First-principles data

| compound | symmetry | system | method | remark | result |
|---|---|---|---|---|---|
| LiScP2S6 | P-31c | - | hybrid DFT (HSE06) | - | calculated direct gap Eg^dir 3.18 eV; calculated band gap including spin-orbit coupling 3.05 eV |
| CuBaP | P63/mmc, #194 | - | HSE06 + SOC | - | a-axis Seebeck coefficient αa (undoped, T = 300 K) 36 μV K⁻¹; a-axis Seebeck coefficient αa (undoped, T = 600 K) 42 μV K⁻¹; a-axis Seebeck coefficient αa (undoped, T = 900 K) 40 μV K⁻¹; intrinsic c-axis thermopower at 300 K -120 μV K⁻¹; intrinsic c-axis thermopower at 600 K -127 μV K⁻¹; intrinsic c-axis thermopower at 900 K -132 μV K⁻¹ |
| HgZn2S2Te | I-4m2, #119 | at 3 gigapascals | GLLB-SC | - | hole effective mass (harmonic mean over directions) 0.224 mₑ |
| CoC2O4·2H2O | C2/c, #15 | - | hybrid DFT (HSE06) | - | max. abs. magnetic moment per Co atom (within atomic spheres) 2.65 μ_B |
| PbCuTm | P63mc, #186 | conduction electrons | hybrid DFT (HSE06) | - | thermopower at 300 K for a doping level of 1e+18 cm⁻³ -10 μV K⁻¹; thermopower at 300 K for a doping level of 1e+19 cm⁻³ -10 μV K⁻¹; thermopower at 300 K for a doping level of 1e+20 cm⁻³ -10 μV K⁻¹; thermopower at 300 K for a doping level of 1e+21 cm⁻³ -10 μV K⁻¹ |
| PtWS3Te | P3m1, #156 | - | DFT (LDA) | doubtful: it includes the strain energy of another functional's geometry | formation energy per atom -0.39 eV atom⁻¹ |
| CuNi9Hf2 | P4/mmm, #123 | - | DFT (r2SCAN) | - | net spin magnetic moment including spin–orbit interaction 1.95 μB per formula unit |
| ordered Mg0.125Cd0.875O | P3m1, #156 | - | r²SCAN + SOC | - | valence-band spin-splitting energy 0.00 meV; valence-band spin-splitting constant 0.07 eV Å; SOC-induced conduction-band spin splitting 0.00 meV |
| NiIrGe4 | P4/mmm, #123 | - | DFT (r2SCAN) | - | electronic density of states near the Fermi level (within about 0.4 eV) 0.283 states/eV per atom; highest phonon frequency at q = 0 for the cell used in the calculation 238.8 cm-1 |
| WTi | Pmma, #51 | - | DFT (r2SCAN) | - | plasma frequency 4.30 eV; √⟨v_F²⟩ 3.28 ×10⁵ m/s; ρ0 × λ 9.19 ×10⁻¹⁶ Ω m²; lowest free-carrier plasma energy 1.61 eV; maximum plasma frequency 5.15 eV; resistivity–mean free path product along the best axis 6.42 ×10⁻¹⁶ Ω m² |
| GaNa2K3Br6 | C2/m, #12 | - | r²SCAN+rVV10 | - | electron effective mass along [010] 0.40 mₑ; electron effective mass in a direction tilted 3 degrees from the perpendicular to the ab plane 1.1 mₑ; conduction-band effective mass at 3° from the a axis 4.7 mₑ |
| C7H4F2O2 | P21/c, #14 | - | r²SCAN+rVV10 | - | hole effective mass along the a axis 1.8 mₑ; hole effective mass along the c axis 38 mₑ |